DFT results

Within r2SCAN+D3(BJ), WCu2P2Cl2 (Fmm2) is found to have a unit cell volume of 609.1 Å³, a number of atoms in the cell of 28 and a volume per atom of 21.75 Å³.

Within r2SCAN, Sn4Ga2Mn6Tm (P6/mmm) is found to have a unit cell volume (13 atoms) of 233.9 Å³.